Within r²SCAN+U, K2Fe(SO4)2·2H2O (space group #2) is found to have a phonon contribution to the entropy (T = 50 K) of 32 J/(mol K), a phonon contribution to the entropy (T = 100 K) of 106 J/(mol K), a phonon contribution to the entropy (T = 200 K) of 239 J/(mol K), a phonon contribution to the entropy (T = 298 K) of 344 J/(mol K), a phonon contribution to the entropy (T = 600 K) of 580 J/(mol K) and a phonon contribution to the entropy (T = 1000 K) of 783 J/(mol K).

Ba4Sb2O (space group #107) was studied in r²SCAN+rVV10, where its phonon contribution to the entropy (T = 50 K) equals 65.8 J/(mol K), its phonon contribution to the entropy (T = 100 K) equals 151.2 J/(mol K), its phonon contribution to the entropy (T = 200 K) equals 258.3 J/(mol K), its phonon contribution to the entropy (T = 298 K) equals 324.8 J/(mol K), its phonon contribution to the entropy (T = 600 K) equals 445.2 J/(mol K) and its phonon contribution to the entropy (T = 1000 K) equals 534.1 J/(mol K).

CaAg2F6 (space group P-1) was studied in r²SCAN+rVV10, where its phonon contribution to the entropy (T = 50 K) equals 20.7 J/(mol K), its phonon contribution to the entropy (T = 100 K) equals 69.3 J/(mol K), its phonon contribution to the entropy (T = 200 K) equals 167.4 J/(mol K), its phonon contribution to the entropy (T = 298 K) equals 242.1 J/(mol K), its phonon contribution to the entropy (T = 600 K) equals 388.8 J/(mol K) and its phonon contribution to the entropy (T = 1000 K) equals 501.3 J/(mol K).

HfCoP (space group Pnma) was studied in DFT-r2SCAN, where its phonon contribution to the entropy (T = 50 K) equals 4.5 J/(mol K), its phonon contribution to the entropy (T = 100 K) equals 20.4 J/(mol K), its phonon contribution to the entropy (T = 200 K) equals 53.4 J/(mol K), its phonon contribution to the entropy (T = 298 K) equals 78.3 J/(mol K), its phonon contribution to the entropy (T = 600 K) equals 127.5 J/(mol K) and its phonon contribution to the entropy (T = 1000 K) equals 165.0 J/(mol K).

Within DFT-r2SCAN, In3GeO6 (space group #36) is found to have a phonon contribution to the entropy (T = 50 K) of 19 J/(mol K), a phonon contribution to the entropy (T = 100 K) of 64 J/(mol K), a phonon contribution to the entropy (T = 200 K) of 156 J/(mol K), a phonon contribution to the entropy (T = 298 K) of 231 J/(mol K), a phonon contribution to the entropy (T = 600 K) of 386 J/(mol K) and a phonon contribution to the entropy (T = 1000 K) of 509 J/(mol K).

NiPO4 (space group Pnma) was studied in r²SCAN+U, where its phonon contribution to the entropy (T = 50 K) equals 3.6 J/(mol K), its phonon contribution to the entropy (T = 100 K) equals 18.0 J/(mol K), its phonon contribution to the entropy (T = 200 K) equals 56.4 J/(mol K), its phonon contribution to the entropy (T = 298 K) equals 91.8 J/(mol K), its phonon contribution to the entropy (T = 600 K) equals 173.4 J/(mol K) and its phonon contribution to the entropy (T = 1000 K) equals 244.2 J/(mol K).

PdCuP2O7 (space group #15) was studied in DFT-r2SCAN, where its phonon contribution to the entropy (T = 50 K) equals 14 J/(mol K), its phonon contribution to the entropy (T = 100 K) equals 50 J/(mol K), its phonon contribution to the entropy (T = 200 K) equals 121 J/(mol K), its phonon contribution to the entropy (T = 298 K) equals 185 J/(mol K), its phonon contribution to the entropy (T = 600 K) equals 331 J/(mol K) and its phonon contribution to the entropy (T = 1000 K) equals 459 J/(mol K).

Within DFT-r2SCAN, Rb2BiMoO8P (space group #73) is found to have a phonon contribution to the entropy (T = 50 K) of 53 J/(mol K), a phonon contribution to the entropy (T = 100 K) of 134 J/(mol K), a phonon contribution to the entropy (T = 200 K) of 257 J/(mol K), a phonon contribution to the entropy (T = 298 K) of 348 J/(mol K), a phonon contribution to the entropy (T = 600 K) of 538 J/(mol K) and a phonon contribution to the entropy (T = 1000 K) of 694 J/(mol K).

Within r²SCAN+U, chromium(II,III) fluoride (Cr2F5) (space group #15) is found to have a phonon contribution to the entropy (T = 50 K) of 11.9 J/(mol K), a phonon contribution to the entropy (T = 100 K) of 43.4 J/(mol K), a phonon contribution to the entropy (T = 200 K) of 107.1 J/(mol K), a phonon contribution to the entropy (T = 298 K) of 159.6 J/(mol K), a phonon contribution to the entropy (T = 600 K) of 268.1 J/(mol K) and a phonon contribution to the entropy (T = 1000 K) of 354.2 J/(mol K).

Within DFT-r2SCAN, yttrium orthoaluminate (YAlO3) (space group #62) is found to have a phonon contribution to the entropy (T = 50 K) of 2.5 J/(mol K), a phonon contribution to the entropy (T = 100 K) of 13.5 J/(mol K), a phonon contribution to the entropy (T = 200 K) of 45.0 J/(mol K), a phonon contribution to the entropy (T = 298 K) of 76.5 J/(mol K), a phonon contribution to the entropy (T = 600 K) of 149.0 J/(mol K) and a phonon contribution to the entropy (T = 1000 K) of 209.0 J/(mol K).

Within DFT-r2SCAN, Ca5VN5 (space group Pbcm) is found to have a phonon contribution to the entropy (T = 50 K) of 9 J/(mol K), a phonon contribution to the entropy (T = 100 K) of 46 J/(mol K), a phonon contribution to the entropy (T = 200 K) of 140 J/(mol K), a phonon contribution to the entropy (T = 298 K) of 219 J/(mol K), a phonon contribution to the entropy (T = 600 K) of 387 J/(mol K) and a phonon contribution to the entropy (T = 1000 K) of 521 J/(mol K).

NbNiIn (space group F-43m) was studied in DFT-r2SCAN, where its phonon contribution to the entropy (T = 50 K) equals 6.3 J/(mol K), its phonon contribution to the entropy (T = 100 K) equals 27.0 J/(mol K), its phonon contribution to the entropy (T = 200 K) equals 65.4 J/(mol K), its phonon contribution to the entropy (T = 298 K) equals 92.1 J/(mol K), its phonon contribution to the entropy (T = 600 K) equals 142.5 J/(mol K) and its phonon contribution to the entropy (T = 1000 K) equals 180.3 J/(mol K).

Ti2MnSbO8 (space group #65) was studied in r²SCAN+U, where its phonon contribution to the entropy (T = 50 K) equals 7 J/(mol K), its phonon contribution to the entropy (T = 100 K) equals 36 J/(mol K), its phonon contribution to the entropy (T = 200 K) equals 118 J/(mol K), its phonon contribution to the entropy (T = 298 K) equals 196 J/(mol K), its phonon contribution to the entropy (T = 600 K) equals 371 J/(mol K) and its phonon contribution to the entropy (T = 1000 K) equals 515 J/(mol K).

Within r²SCAN+rVV10, AuSrBaSb (space group #216) is found to have a phonon contribution to the entropy (T = 50 K) of 53.6 J/(mol K), a phonon contribution to the entropy (T = 100 K) of 108.8 J/(mol K), a phonon contribution to the entropy (T = 200 K) of 174.0 J/(mol K), a phonon contribution to the entropy (T = 298 K) of 213.2 J/(mol K), a phonon contribution to the entropy (T = 600 K) of 282.4 J/(mol K) and a phonon contribution to the entropy (T = 1000 K) of 333.2 J/(mol K).

Within DFT-r2SCAN, β-HfMo2O8 (space group C2/c) is found to have a phonon contribution to the entropy (T = 50 K) of 16 J/(mol K), a phonon contribution to the entropy (T = 100 K) of 57 J/(mol K), a phonon contribution to the entropy (T = 200 K) of 141 J/(mol K), a phonon contribution to the entropy (T = 298 K) of 212 J/(mol K), a phonon contribution to the entropy (T = 600 K) of 370 J/(mol K) and a phonon contribution to the entropy (T = 1000 K) of 502 J/(mol K).

FeCrP (space group #62) was studied in DFT-r2SCAN, where its phonon contribution to the entropy (T = 50 K) equals 1.2 J/(mol K), its phonon contribution to the entropy (T = 100 K) equals 10.2 J/(mol K), its phonon contribution to the entropy (T = 200 K) equals 36.9 J/(mol K), its phonon contribution to the entropy (T = 298 K) equals 60.0 J/(mol K), its phonon contribution to the entropy (T = 600 K) equals 107.4 J/(mol K) and its phonon contribution to the entropy (T = 1000 K) equals 144.6 J/(mol K).

TlI (space group Cmcm) was studied in r²SCAN+rVV10, where its phonon contribution to the entropy (T = 50 K) equals 40.0 J/(mol K), its phonon contribution to the entropy (T = 100 K) equals 71.2 J/(mol K), its phonon contribution to the entropy (T = 200 K) equals 104.8 J/(mol K), its phonon contribution to the entropy (T = 298 K) equals 124.6 J/(mol K), its phonon contribution to the entropy (T = 600 K) equals 159.4 J/(mol K) and its phonon contribution to the entropy (T = 1000 K) equals 184.8 J/(mol K). In experiments on it, the standard entropy is 127.6 J/(mol K) (298 K).

Within r²SCAN+rVV10, CdTbCsTe3 (space group #63) is found to have a phonon contribution to the entropy (T = 50 K) of 64.8 J/(mol K), a phonon contribution to the entropy (T = 100 K) of 142.2 J/(mol K), a phonon contribution to the entropy (T = 200 K) of 237.6 J/(mol K), a phonon contribution to the entropy (T = 298 K) of 295.8 J/(mol K), a phonon contribution to the entropy (T = 600 K) of 399.6 J/(mol K) and a phonon contribution to the entropy (T = 1000 K) of 475.8 J/(mol K).

Within r²SCAN+rVV10, CeRbTe2 (space group #166) is found to have a phonon contribution to the entropy (T = 50 K) of 38.4 J/(mol K), a phonon contribution to the entropy (T = 100 K) of 90.4 J/(mol K), a phonon contribution to the entropy (T = 200 K) of 154.4 J/(mol K), a phonon contribution to the entropy (T = 298 K) of 193.2 J/(mol K), a phonon contribution to the entropy (T = 600 K) of 262.4 J/(mol K) and a phonon contribution to the entropy (T = 1000 K) of 313.2 J/(mol K).

Within DFT-r2SCAN, YCN2F (space group #11) is found to have a phonon contribution to the entropy (T = 50 K) of 4.0 J/(mol K), a phonon contribution to the entropy (T = 100 K) of 19.0 J/(mol K), a phonon contribution to the entropy (T = 200 K) of 56.5 J/(mol K), a phonon contribution to the entropy (T = 298 K) of 88.5 J/(mol K), a phonon contribution to the entropy (T = 600 K) of 157.0 J/(mol K) and a phonon contribution to the entropy (T = 1000 K) of 214.0 J/(mol K).

Within r²SCAN+rVV10, AsSe2 (space group #5) is found to have a phonon contribution to the entropy (T = 50 K) of 21.6 J/(mol K), a phonon contribution to the entropy (T = 100 K) of 50.4 J/(mol K), a phonon contribution to the entropy (T = 200 K) of 92.7 J/(mol K), a phonon contribution to the entropy (T = 298 K) of 120.3 J/(mol K), a phonon contribution to the entropy (T = 600 K) of 171.3 J/(mol K) and a phonon contribution to the entropy (T = 1000 K) of 209.4 J/(mol K).

Within r²SCAN+rVV10, Ag2SiTe3 (space group #36) is found to have a phonon contribution to the entropy (T = 50 K) of 61.8 J/(mol K), a phonon contribution to the entropy (T = 100 K) of 126.6 J/(mol K), a phonon contribution to the entropy (T = 200 K) of 213.0 J/(mol K), a phonon contribution to the entropy (T = 298 K) of 268.2 J/(mol K), a phonon contribution to the entropy (T = 600 K) of 370.2 J/(mol K) and a phonon contribution to the entropy (T = 1000 K) of 445.8 J/(mol K).

Within DFT-r2SCAN, β-zinc tetraborate (ZnB4O7) is found to have a phonon contribution to the entropy (T = 50 K) of 2 J/(mol K), a phonon contribution to the entropy (T = 100 K) of 16 J/(mol K), a phonon contribution to the entropy (T = 200 K) of 58 J/(mol K), a phonon contribution to the entropy (T = 298 K) of 106 J/(mol K), a phonon contribution to the entropy (T = 600 K) of 244 J/(mol K) and a phonon contribution to the entropy (T = 1000 K) of 376 J/(mol K).

Sr2CaP4 (space group Fdd2) was studied in r²SCAN+rVV10, where its phonon contribution to the entropy (T = 50 K) equals 18.9 J/(mol K), its phonon contribution to the entropy (T = 100 K) equals 67.2 J/(mol K), its phonon contribution to the entropy (T = 200 K) equals 154.0 J/(mol K), its phonon contribution to the entropy (T = 298 K) equals 214.9 J/(mol K), its phonon contribution to the entropy (T = 600 K) equals 331.8 J/(mol K) and its phonon contribution to the entropy (T = 1000 K) equals 419.3 J/(mol K).

Within DFT-r2SCAN, copper(III) fluoride (CuF3) (space group #182) is found to have a phonon contribution to the entropy (T = 50 K) of 3.2 J/(mol K), a phonon contribution to the entropy (T = 100 K) of 15.6 J/(mol K), a phonon contribution to the entropy (T = 200 K) of 49.2 J/(mol K), a phonon contribution to the entropy (T = 298 K) of 78.8 J/(mol K), a phonon contribution to the entropy (T = 600 K) of 141.2 J/(mol K) and a phonon contribution to the entropy (T = 1000 K) of 190.4 J/(mol K).

Within DFT-r2SCAN, Na2CaP2O7 (space group P-1) is found to have a phonon contribution to the entropy (T = 50 K) of 18 J/(mol K), a phonon contribution to the entropy (T = 100 K) of 64 J/(mol K), a phonon contribution to the entropy (T = 200 K) of 156 J/(mol K), a phonon contribution to the entropy (T = 298 K) of 232 J/(mol K), a phonon contribution to the entropy (T = 600 K) of 397 J/(mol K) and a phonon contribution to the entropy (T = 1000 K) of 538 J/(mol K).

HfP2S8 (space group #118) was studied in r²SCAN+rVV10, where its phonon contribution to the entropy (T = 50 K) equals 35 J/(mol K), its phonon contribution to the entropy (T = 100 K) equals 97 J/(mol K), its phonon contribution to the entropy (T = 200 K) equals 210 J/(mol K), its phonon contribution to the entropy (T = 298 K) equals 296 J/(mol K), its phonon contribution to the entropy (T = 600 K) equals 471 J/(mol K) and its phonon contribution to the entropy (T = 1000 K) equals 607 J/(mol K).

Zr3Al (space group Pm-3m) was studied in DFT-r2SCAN, where its phonon contribution to the entropy (T = 50 K) equals 10.0 J/(mol K), its phonon contribution to the entropy (T = 100 K) equals 40.4 J/(mol K), its phonon contribution to the entropy (T = 200 K) equals 93.2 J/(mol K), its phonon contribution to the entropy (T = 298 K) equals 129.6 J/(mol K), its phonon contribution to the entropy (T = 600 K) equals 197.2 J/(mol K) and its phonon contribution to the entropy (T = 1000 K) equals 247.6 J/(mol K).

Au6Cs4S5 (space group #157) was studied in r²SCAN+rVV10, where its phonon contribution to the entropy (T = 50 K) equals 190 J/(mol K), its phonon contribution to the entropy (T = 100 K) equals 358 J/(mol K), its phonon contribution to the entropy (T = 200 K) equals 570 J/(mol K), its phonon contribution to the entropy (T = 298 K) equals 708 J/(mol K), its phonon contribution to the entropy (T = 600 K) equals 961 J/(mol K) and its phonon contribution to the entropy (T = 1000 K) equals 1150 J/(mol K).

ZnTi3N (space group #63) was studied in DFT-r2SCAN, where its phonon contribution to the entropy (T = 50 K) equals 4.5 J/(mol K), its phonon contribution to the entropy (T = 100 K) equals 24.5 J/(mol K), its phonon contribution to the entropy (T = 200 K) equals 72.0 J/(mol K), its phonon contribution to the entropy (T = 298 K) equals 111.0 J/(mol K), its phonon contribution to the entropy (T = 600 K) equals 189.5 J/(mol K) and its phonon contribution to the entropy (T = 1000 K) equals 251.5 J/(mol K).

Within DFT-r2SCAN, Al2SrH2 (space group #164) is found to have a phonon contribution to the entropy (T = 50 K) of 9.5 J/(mol K), a phonon contribution to the entropy (T = 100 K) of 31.0 J/(mol K), a phonon contribution to the entropy (T = 200 K) of 70.0 J/(mol K), a phonon contribution to the entropy (T = 298 K) of 100.5 J/(mol K), a phonon contribution to the entropy (T = 600 K) of 167.5 J/(mol K) and a phonon contribution to the entropy (T = 1000 K) of 224.5 J/(mol K).

YPtSb (space group F-43m) was studied in DFT-r2SCAN, where its phonon contribution to the entropy (T = 50 K) equals 15.0 J/(mol K), its phonon contribution to the entropy (T = 100 K) equals 45.0 J/(mol K), its phonon contribution to the entropy (T = 200 K) equals 89.1 J/(mol K), its phonon contribution to the entropy (T = 298 K) equals 117.3 J/(mol K), its phonon contribution to the entropy (T = 600 K) equals 168.6 J/(mol K) and its phonon contribution to the entropy (T = 1000 K) equals 206.7 J/(mol K).